Within r2SCAN+rVV10, quasi-harmonic to first order, at constant pressure, with the electrons' part, if any, Ba(OH)2·H2O (Cm) is found to have a r2SCAN-calculated heat capacity Cp at 300 K of 117.6 J/(mol K).
Within r2SCAN+rVV10, quasi-harmonic to first order, at constant pressure, orthorhombic PdS2 is found to have a r2SCAN-calculated heat capacity Cp at 300 K of 65.7 J/(mol K). When PdS2 (Pbca) is measured, the heat capacity is 65.9 J/(mol K) (298.15 K).
Within r2SCAN, quasi-harmonic to first order, at constant pressure, with the electrons' part, if any, orthorhombic NaLuSiO4 (Pnma) is found to have a r2SCAN-calculated heat capacity Cp at 300 K of 127.4 J/(mol K).
trigonal MoZn9 (P-3m1) was studied in r2SCAN, quasi-harmonic to first order, at constant pressure, with the electrons' part, if any, where its r2SCAN-calculated heat capacity Cp at 300 K equals 250 J/(mol K).
Within r2SCAN, quasi-harmonic to first order, at constant pressure, with the electrons' part, if any, L12 LaSn3 is found to have a r2SCAN-calculated heat capacity Cp at 300 K of 104.4 J/(mol K).
cubic La4Ge3 (I-43d) was studied in r2SCAN, quasi-harmonic to first order, at constant pressure, with the electrons' part, if any, where its r2SCAN-calculated heat capacity Cp at 300 K equals 172.9 J/(mol K).
rhombohedral Ba3Lu4O9 (R3) was studied in r2SCAN, quasi-harmonic to first order, at constant pressure, with the electrons' part, if any, where its r2SCAN-calculated heat capacity Cp at 300 K equals 347 J/(mol K).
Within r2SCAN, quasi-harmonic to first order, at constant pressure, tetragonal BeB2S4 (I-42m) is found to have a r2SCAN-calculated heat capacity Cp at 300 K of 123.9 J/(mol K).
Within r2SCAN, quasi-harmonic to first order, at constant pressure, with the electrons' part, if any, Na3Y(BO3)2 (P212121) is found to have a r2SCAN-calculated heat capacity Cp at 300 K of 214 J/(mol K).
hexagonal Tm3ScNi8Sn4 (P-6m2) was studied in r2SCAN, quasi-harmonic to first order, at constant pressure, with the electrons' part, if any, where its r2SCAN-calculated heat capacity Cp at 300 K equals 394 J/(mol K).
monoclinic KBa2LuSi2O8 (C2/c) was studied in r2SCAN, quasi-harmonic to first order, at constant pressure, with the electrons' part, if any, where its r2SCAN-calculated heat capacity Cp at 300 K equals 269 J/(mol K).
cubic TiTaRe2 (Fm-3m) was studied in r2SCAN, quasi-harmonic to first order, at constant pressure, where its r2SCAN-calculated heat capacity Cp at 300 K equals 95.2 J/(mol K).
tetragonal BaCu2Se2 (I4/mmm) was studied in r2SCAN, quasi-harmonic to first order, at constant pressure, with the electrons' part, if any, where its r2SCAN-calculated heat capacity Cp at 300 K equals 129.0 J/(mol K).
tetragonal ThOsBN (P4/nmm) was studied in r2SCAN, quasi-harmonic to first order, at constant pressure, with the electrons' part, if any, where its r2SCAN-calculated heat capacity Cp at 300 K equals 82.4 J/(mol K).
Within r2SCAN+rVV10, quasi-harmonic to first order, at constant pressure, tetragonal K2LaClF4 (P4/mmm) is found to have a r2SCAN-calculated heat capacity Cp at 300 K of 189.6 J/(mol K).
Na2AuAs (Cmcm) was studied in r2SCAN, quasi-harmonic to first order, at constant pressure, where its r2SCAN-calculated heat capacity Cp at 300 K equals 100.4 J/(mol K).